Calculated properties

Q: What does DFT-r2SCAN give for monoclinic RbOH·3H2O (space group Cm)?
A: The volume of the conventional unit cell (Z = 2) is 237.6 Å³ and the volume per atom is 9.900 Å³.

Task: estimate the DFT-r2SCAN result for orthorhombic LiNO2 (space group Imm2).
Answer: volume of the conventional unit cell (Z = 2) 79.46 Å³

Task: estimate the revTPSS result for ScLa (space group P4/nmm).
Answer: volume of the conventional unit cell 117.6 Å³ and number of atoms in the cell 4

Q: What does DFT (LDA) give for monoclinic InScAl2S6 (space group Cm)?
A: The volume of the conventional unit cell is 396.5 Å³ and the number of atoms in the cell is 20.

Task: estimate the HISS result for cuprite Cu2O.
Answer: volume of the conventional unit cell (6 atoms) 77.99 Å³

Task: estimate the DFT-PBE result for trigonal YGaN2 (space group P3m1).
Answer: volume of the conventional unit cell (4 atoms) 60.58 Å³

Task: estimate the SevenNet-l3i5+D3(BJ) (machine-learned potential) result for orthorhombic Hg4Se2STe (space group Amm2).
Answer: volume of the conventional unit cell 481.0 Å³, number of formula units Z 2 and volume per atom 30.06 Å³

Q: What does DFT-HSE06 give for monoclinic La8Sb3As2S3 (space group C2/m)?
A: The volume of the conventional unit cell is 960.7 Å³ and the number of formula units Z is 2.

Task: estimate the DFT-r2SCAN result for orthorhombic SnGe2O4 (space group Pbam).
Answer: volume of the conventional unit cell (28 atoms) 387.0 Å³

Q: What does DFT-r2SCAN give for monoclinic Ba2Y2S5 (space group C2/m)?
A: The volume of the conventional unit cell is 1014 Å³ and the number of atoms in the cell is 36.

Q: What does r²SCANh give for monoclinic K15N16O16ClF32 (space group Cm)?
A: The volume of the conventional unit cell (Z = 2) is 2557 Å³.

Q: What does DFT-r2SCAN give for AgCoAl (space group I4mm)?
A: The volume of the conventional unit cell (6 atoms) is 81.43 Å³ and the volume per atom is 13.57 Å³.

Q: What does DFT-PBEsol give for cubic BAs?
A: The volume of the conventional unit cell (Z = 4) is 109.3 Å³ and the volume per atom is 13.66 Å³.

Task: estimate the r²SCAN-L result for tetragonal MgAuZn2 (space group I4/mmm).
Answer: volume of the conventional unit cell (8 atoms) 127.4 Å³

Q: What does CHGNet 0.3.0 (machine-learned potential) give for NiS (space group Fm-3m)?
A: The volume of the conventional unit cell (8 atoms) is 105.1 Å³.

Q: What does DFT-PBEsol give for orthorhombic MgCd2Zn3Te6 (space group Pmm2)?
A: The volume of the conventional unit cell is 369.7 Å³ and the number of atoms in the cell is 12.